Simulation summary

We ran r2SCAN+U on SrVSi2O7 (Cmcm, #63) and found that its nearest-neighbour Si–O distance is 1.59 Å, its nearest-neighbour V–O distance is 1.61 Å and its nearest-neighbour Sr–O distance is 2.66 Å.